With r²SCAN+rVV10, we obtain for CdZnAs<sub>4</sub> (P2<sub>1</sub>/c, #14) a net moment of 0.0 μB per atom.
With r²SCANh, we obtain for RbZn7Sc15HfO32 (Cm) a net moment of 0.0 μB per atom.
Calculations on Cd<sub>2</sub>SnSe<sub>4</sub> (I-4, #82) with r²SCAN+rVV10 yield a net moment of 0.0 μB per atom.
With r²SCAN+U, we obtain for SrY2Co2Si3O12 (I41/acd) (remark: the magnetic order is undecided) a net moment of 0.0 μB per atom.
Calculations on BiPdF6 (Fm-3m) with r²SCAN yield a net moment of 0.1 μB per atom.
With r²SCAN, we obtain for Y<sub>6</sub>InGa<sub>2</sub> (Immm, #71) a net moment of 0.0 μB per atom.
With r²SCAN+rVV10, we obtain for Cu<sub>2</sub>InBSe<sub>4</sub> (I-4, #82) a net moment of 0.0 μB per atom.
With r²SCAN, we obtain for Pd<sub>14</sub>PtSe (Amm2, #38) a net moment of 0.3 μB per atom.
Calculations on Cs3BaMn2Br9 (P-3m1) with r²SCAN+U+rVV10 yield a net moment of 0.0 μB per atom.
Calculations on VMoO<sub>5</sub> (P4/n, #85) with vdW-DF3-opt2 (remark: in its own antiferromagnetic order) yield a net moment of 0.0 μB per atom.
With r²SCAN, we obtain for MnFeAl3Si (Amm2) (remark: the magnetic order is undecided) a net moment of 0.0 μB per atom.
Calculations on layered LiCrO<sub>2</sub> with r²SCAN+U yield a net moment of 0.0 μB per atom.